Calculated properties

According to GGA-PBEsol, Ba4AuPTeS (Pm) has a unit cell volume of 576.9 Å³, a number of formula units Z of 2 and a volume per atom of 36.06 Å³.
At the HSE level, cubic K6Mg3As4S14 (No. 199) shows a unit cell volume (Z = 4) of 3002 Å³ and a volume per atom of 27.80 Å³.
According to GGA-PBE, tetragonal hafnium orthosilicate (No. 109) has a unit cell volume of 251.8 Å³ and a number of formula units Z of 4.
According to r²SCAN, orthorhombic PtGaSi2 (No. 64) has a unit cell volume of 506.2 Å³ and a number of atoms in the cell of 32.
At the r²SCAN level, CsRb3H4Se4 (P1) shows a unit cell volume of 368.8 Å³, a number of formula units Z of 1 and a volume per atom of 30.74 Å³.
According to r²SCAN, Ru2TiSi (Fm-3m) has a unit cell volume (16 atoms) of 211.7 Å³.
According to MACE-MPA-0 (machine-learned potential), tetragonal Ce2CuRh5B2 (No. 139) has a unit cell volume of 300.2 Å³ and a number of atoms in the cell of 20.
According to HSEsol, tetragonal KN3 (I4/mcm) has a unit cell volume (16 atoms) of 256.9 Å³.
According to r²SCAN, Mg14Ge17N32 (P1) has a unit cell volume (63 atoms) of 749.1 Å³.
At the DFT-LDA level, cubic BeHg3S4 (No. 215) shows a unit cell volume of 171.4 Å³, a number of atoms in the cell of 8 and a volume per atom of 21.42 Å³.
According to r²SCAN, tetragonal calcium squarate (No. 140) has a unit cell volume (36 atoms) of 403.6 Å³.
According to GGA-PBEsol, monoclinic zirconium orthogermanate (No. 14) has a unit cell volume of 131.9 Å³ and a number of formula units Z of 2.
At the GGA-PBE level, hexagonal H4AsF (No. 186) (remark: doubtful) shows a unit cell volume of 317.7 Å³ and a number of formula units Z of 2.
According to r²SCAN, rhombohedral RbTmO2 (No. 166) has a unit cell volume (hexagonal axes) of 199.0 Å³ and a number of atoms in the cell of 12.
According to GGA-PBE, tetragonal BaCa2PbO (No. 123) has a unit cell volume (Z = 1) of 136.6 Å³.
At the PET-OMat-S (machine-learned potential) level, cubic copper(II) gallate (No. 227) (remark: not the ground state) shows a unit cell volume (56 atoms) of 602.3 Å³.